Simulation summary

Q: What does r2SCAN+rVV10 give for RuPtIn2 (Fm-3m)?
A: The net spin moment is 0.00 μB per atom.